Calculated properties

At the r2SCAN level, CuGaSiSe4 in I-4 shows a density of states effective mass for electrons of 0.25 m₀, an effective density of states at the conduction band edge at 300 K of 3.1e+18 per cm³, a ΔE to next CB of 0.76 eV, an effective mass of a hole (m*h) of 1.2 m₀, a valence-band density-of-states effective mass of 3.1 m₀ and an effective density of states at the valence band edge at 300 K of 1.3e+20 per cm³.
According to r2SCAN, the B_Si–Ge_Si pair in 4H-silicon carbide has an E_bind (positive if bound) for B_Si′ + Ge_Si^{×} ⇌ (B_Si–Ge_Si)′ of 0.05 eV.
According to HSE06 + spin-orbit coupling, n-type carriers in SrAg2GeSe2S2 in C2 has a thermoelectric power (TEP) at 600 K with doping of 1e+18 per cubic centimetre of -435 μV/K, a thermoelectric power (TEP) at 600 K with doping of 1e+19 per cubic centimetre of -249 μV/K and a thermoelectric power (TEP) at 600 K with doping of 1e+20 per cubic centimetre of -119 μV/K.
According to PBEsol+DMFT, RuAl2 in Fddd has a maximum dynamically screened moment of a d shell in the paramagnetic state of 0.023 Bohr magnetons and a highest instantaneous on-site magnetic moment of the d electrons of 1.400 Bohr magnetons.
At the r2SCAN level, LuAm2TaO6 in P2_1/c shows an E_above_hull of 0.0 meV atom⁻¹, a cohesive energy of 6.71 eV per atom, a density ρ of 11.37 g cm⁻³ and a DFT+SOC formation energy of -3.290 eV per atom.
According to r2SCAN, Ba2InReO6 in Fm-3m has a real relative permittivity (n² − k²) at 633 nm of 4.3 and an optical dielectric constant (imaginary part, 633 nm) of 0.04.
At the r2SCAN+rVV10 level, Cd(0001)/Sr-terminated SrMoO3(001) (cubic perovskite structure) shows an ideal work of separation of 0.84 J m⁻², an adhesion work (no more than twice the surface energy of the metal) of 0.84 J m⁻² and a Young's contact angle of 34 °.
At the r2SCAN shifted to the HSE06 gap level, Sr2ScPuO6 in P21/c shows a n(589 nm) nearly ⊥ ab of 2.08, a refractive index at 589 nm for light polarized along b of 2.08 and a refractive index n at 7° from [100] (λ = 589 nm) of 2.10.
At the r2SCAN+rVV10 level, C6H6NBr in P2_1/m shows a C 2p PDOS per atom integrated over occupied states of 2.8, an occupied C 2p band center relative to the valence band maximum of -4.51 eV, a H 1s PDOS per atom integrated over occupied states of 0.7, an occupied H 1s band center relative to the valence band maximum of -5.26 eV, a N 2p PDOS per atom integrated over occupied states of 3.6 and an occupied N 2p band center relative to the valence band maximum of -3.50 eV.
According to r2SCAN, the (001) surface of IrGe2 in C2/m (ending in Ge over Ir) has a work function Φ of 4.95 eV.
At the r2SCAN level, HfAu8 in I4/mmm shows a density ρ of 18.08 g cm⁻³, a mean distance to the closest neighbouring atom of 2.887 Å, a lattice parameter a of 8.944 Å, a c-axis length of 4.028 Å and a mean distance between the hafnium site and the 12 closest atoms of 2.901 Å.
According to r2SCAN, CaCu5-type YCu5 has a dimensionless electron–phonon coupling (EPC) strength λ of 0.25, a share of the total EPC constant due to the three lowest-frequency phonon branches of 35 %, a superconducting transition temperature of 0.00 K, a superconducting critical temperature Tc (anisotropic calculation) of 0.00 K, a phonon-enhanced Sommerfeld coefficient of 7.2 mJ/(K² mol of formula units) and a total density of states at EF (spin up + spin down) of 0.41 per eV per atom.
According to PBEsol, Ti2NbVO8 in P2/m (+1.5% (001) biaxial strain) has a net magnetic moment μ of 0.17 μ_B/atom.
At the r2SCAN+rVV10 level, 1L-PtSe2 on a Cd(0001) electrode shows a rigid work of separation of 0.567 J m⁻², a sheet-to-surface distance of 3.022 Å, a WF of the contact of 3.892 eV and a vacuum level shift on adding the 2D layer of 0.744 eV.
According to r2SCAN+rVV10, C18H14AuCl2PSe in P-1 has a Se 4p PDOS per atom integrated over occupied states of 4.3, an occupied Se 4p band center relative to the valence band maximum of -1.92 eV, a Cl 3p PDOS per atom integrated over occupied states of 5.5 and an occupied Cl 3p band center relative to the valence band maximum of -1.38 eV.
According to r2SCAN with HSE06 band edges, La on Ca's site in Ca3In2Si3O12 in Ia-3d (remark: further charges may be stable) has a number of unpaired electrons in the +1 charge state of 0.00 and a number of unpaired electrons in the 0 charge state of 1.